1. B1 InN: WC unit cell volume (Z = 4) 100.5 Å³
2. Cu3Co4AuO8 [P-6m2]: r²SCAN+U cell volume 162.2 Å³, number of formula units Z 1
3. Gd6GeTe3Se2 [C2/m, #12]: HSE (remark: not the ground state) volume of the conventional unit cell (Z = 2) 664.1 Å³
4. SbAlP2 [P-4m2, #115]: MACE-MPA-0 (machine-learned potential) unit-cell volume (4 atoms) 98.65 Å³
5. SrCaNi2Zn2 [Pmc21]: r²SCAN cell volume V 232.8 Å³, number of formula units Z 2
6. NbMoB2 [Amm2]: MACE-MPA-0 (machine-learned potential) conventional cell volume 87.62 Å³, number of formula units Z 2
7. CoRh2Ir2 [P4/nmm, #129]: r²SCAN conventional cell volume (Z = 2) 134.4 Å³
8. Ag2In3Bi [Fmm2, #42]: HSE unit cell volume 574.5 Å³, number of atoms in the cell 24
9. BaLaAgCuO4 [P4mm]: r²SCAN conventional cell volume 131.4 Å³, number of formula units Z 1, volume per atom 16.43 Å³
10. KTiPSe5 [C2/m, #12]: r²SCAN cell volume 924.6 Å³, number of atoms in the cell 32
11. CaNi3CuAg [Amm2, #38]: GGA-PBEsol unit cell volume (12 atoms) 175.8 Å³
12. Th3Co2Sn7 [Cmmm, #65]: r²SCAN unit cell volume 570.2 Å³, number of formula units Z 2, volume per atom 23.76 Å³
13. Sr4SbBiO [I4mm, #107]: HSE volume of the unit cell (Z = 2) 438.4 Å³
14. Ba3CaSn2O6 [P-3m1, #164]: r²SCAN cell volume 229.0 Å³, number of formula units Z 1, volume per atom 19.08 Å³
15. Ge4Se3S [Cm, #8]: PET-OMat-S (machine-learned potential) volume of the conventional unit cell 470.5 Å³, number of formula units Z 2, volume per atom 29.40 Å³
16. cubic Tl2Cd2(SO4)3: r²SCAN volume of the unit cell 1124 Å³, number of atoms in the cell 76